formula, space group, theory, permittivity at 633 nm (ε1), permittivity at 633 nm (ε2)
GaHf4Ru5, "P4/mmm, #123", r2SCAN, 8.5, 21
Hf3In4, P4/mbm, r2SCAN, 6.1, 25
CuPdSr3, "P2_1/m, #11", r2SCAN, -5.5, 10
AgIn4Mg5, "P4/mmm, #123", r2SCAN, -31, 16
In3NiRh2, "P-3m1, #164", r2SCAN, -1.6, 12
IrPdSi, Pnma, r2SCAN, 1.4, 20
LaNi2Pt3, "P6/mmm, #191", r2SCAN, -9.0, 24
Ir3LaPd2, "P6/mmm, #191", r2SCAN, -10, 26
LaMgRh2Si2, "P-3m1, #164", r2SCAN, 5.3, 14
BaH4Pd2, "I4_1/a, #88", r2SCAN, -1.5, 7.1
CaCuZn11, C2/m, r2SCAN, -15, 27
IrTa4W3, "Pmmm, #47", r2SCAN, -5.1, 29
GaSc2Zn2, "P4/mbm, #127", r2SCAN, -2.9, 17
NbNi12Si3, P4/mmm, r2SCAN, -9.1, 33
TaNiGe, P4/nmm, r2SCAN, 4.7, 20
CCrTi, "P-62m, #189", r2SCAN, 12, 31
NiTeSe2, R-3m, r2SCAN, -5.5, 15
As3BiS2Y6, "C2/m, #12", r2SCAN, 6.1, 4.5
Mg6Sc2Zr, "P6/mmm, #191", r2SCAN, -10, 15
BaBiPt2Sb, "P2_1/m, #11", r²SCAN+rVV10, -0.97, 12
CoNbZr, "Fddd, #70", r2SCAN, -3.9, 26
Au8SnZn2, "C2/m, #12", r2SCAN, -17, 15
phi-AgIn2, I4/mcm, r2SCAN, -31, 20
AuNb5Ta4, "P4/mmm, #123", r2SCAN, -8.1, 18